Simulation summary

According to MACE-MPA-0 (machine-learned potential), ZnMg3Si2O8 (Cm, no. 8) has a unit-cell volume of 254.4 Å³, a number of atoms in the cell of 28 and a volume per atom of 9.086 Å³.
According to r2SCAN+rVV10, NaSbH2Cl8 (C2/m, no. 12) has a unit-cell volume of 572.6 Å³ and a number of atoms in the cell of 24.